{"formula": "rocksalt ZnO", "sg": "Fm-3m", "case": "+1.5% strain along the [001] axis, no transverse cell relaxation", "xc": "PBEsol", "strain energy [meV per atom]": 1.482, "uniaxial normal stress (compression negative) [GPa]": 3.523}
{"formula": "Y2Sn3", "sg": "P4/m", "xc": "r2SCAN", "formation energy per atom [eV/atom]": -0.67}
{"formula": "Fm-3m ZrO2(110) on Fd-3m Ca2Nb2O7(110)", "xc": "r²SCAN+rVV10 with HSE06 band edges", "ΔEv (ZrO2 relative to Ca2Nb2O7) [eV]": -0.748, "ΔEc (ZrO2 relative to Ca2Nb2O7) [eV]": 1.32}
{"formula": "hexagonal Ho (10-10) on monoclinic GdNbO4 (010)", "xc": "r²SCAN+rVV10", "remark": "this method failed a lab check: work of separation", "work of separation (WoS) [J/m2]": 1.64}